Computed values

[r²SCAN] Cu2Mg(PO4)2 (P1): volume of the unit cell = 142.3 Å³, number of atoms in the cell = 13
[rev-vdW-DF2] GaBPSb (R3m): unit cell volume (hexagonal axes, Z = 3) = 224.3 Å³
[PBEsol] BaAgP (P6_3/mmc): volume of the unit cell = 150.1 Å³, number of atoms in the cell = 6, volume per atom = 25.02 Å³
[PET-MAD-S 1.6 (machine-learned potential)] PbCdS2 (P3m1): unit-cell volume = 119.5 Å³, number of formula units Z = 1, volume per atom = 29.87 Å³
[r²SCAN] Cu2SiTe3 (Cc): unit cell volume = 623.8 Å³, number of atoms in the cell = 24
[r2SCAN+U+rVV10] MnGe2Se4 (R-3m): volume of the conventional unit cell (hexagonal axes, 21 atoms) = 458.2 Å³, volume per atom = 21.82 Å³
[LDA] tetragonal Nb5Ge3: unit cell volume (Z = 4) = 511.4 Å³
[MS-PBEl] Ag4Pd2InSb (Immm): cell volume V = 285.7 Å³, number of formula units Z = 2
[r²SCAN] stannite-type Cu2HgSnTe4: unit-cell volume (Z = 2) = 484.4 Å³
[r2SCAN+rVV10] TlI (Fm-3m): cell volume (Z = 4) = 338.3 Å³
[SevenNet-l3i5 (machine-learned potential)] Li2SrNb2O7 (I4/mmm): unit cell volume (Z = 2) = 297.2 Å³
[PBEsol] AuCoS2 (R-3m): unit-cell volume (hexagonal axes) = 195.3 Å³, number of atoms in the cell = 12
[r²SCAN] Lu3Co2In4 (P-6): volume of the unit cell (Z = 1) = 185.8 Å³, volume per atom = 20.64 Å³
[r²SCAN] ZrTaC2 (R-3m): unit-cell volume (hexagonal axes) = 144.1 Å³, number of atoms in the cell = 12
[WC] AgCuNiSn (F-43m): conventional cell volume = 238.7 Å³, number of atoms in the cell = 16
[MACE-MPA-0+D3(BJ) (machine-learned potential)] HgTeS2 (C2/m) (remark: doubtful: it relaxed to a cell whose proportions differ from the given one's by over 8%): cell volume = 198.5 Å³, number of atoms in the cell = 8, volume per atom = 24.81 Å³
[r2SCAN+rVV10] AgTaO3 (R-3c): unit cell volume (hexagonal axes, 30 atoms) = 360.0 Å³, volume per atom = 12.00 Å³
[SevenNet-l3i5 (machine-learned potential)] Mg2ZnO3 (Immm): cell volume (Z = 2) = 118.1 Å³
[MEAM (force field)] MnFe2Ni3 (C2/m): volume of the conventional unit cell (Z = 2) = 138.3 Å³
[SevenNet-0 (machine-learned potential)] K2ZnSnSe4 (I-42m): unit cell volume = 461.9 Å³, number of atoms in the cell = 16
[MACE-MPA-0 (machine-learned potential)] KNO3 (R3m): unit cell volume (hexagonal axes) = 250.2 Å³, number of formula units Z = 3
[LDA] wolframite-type ScTaO4 (P2/c): unit cell volume (Z = 2) = 135.8 Å³
[r²SCAN] LaPt3Si (P4mm): unit cell volume (Z = 1) = 94.10 Å³
[LDA] MgScCu2 (Fm-3m): conventional cell volume = 240.6 Å³, number of atoms in the cell = 16
[SevenNet-l3i5 (machine-learned potential)] La2PtAs (Cmcm): unit-cell volume (16 atoms) = 444.2 Å³
[GAM] ScGa2 (Cmcm) (remark: doubtful: it relaxed to a cell whose proportions differ from the given one's by over 8%): unit cell volume (Z = 4) = 219.3 Å³
[PBE] Li2Cu2MoS4 (I-42m): unit cell volume (18 atoms) = 336.4 Å³, volume per atom = 18.69 Å³
[vdW-DF3-opt2] K2PdCl3Br (Amm2): cell volume (14 atoms) = 402.9 Å³
[SevenNet-l3i5 (machine-learned potential)] alpha-MnTe (P6_3/mmc) (remark: doubtful: it relaxed to a cell whose proportions differ from the given one's by over 8%): unit cell volume (4 atoms) = 91.30 Å³
[r²SCAN] LaCu3 (R-3m): volume of the conventional unit cell (hexagonal axes, 12 atoms) = 223.6 Å³
[PBEsol] CoPt2Ni5 (I4/mmm): volume of the unit cell = 187.2 Å³, number of atoms in the cell = 16
[r²SCAN] Ca6Ag16P (Im-3m): volume of the conventional unit cell = 985.8 Å³, number of atoms in the cell = 46, volume per atom = 21.43 Å³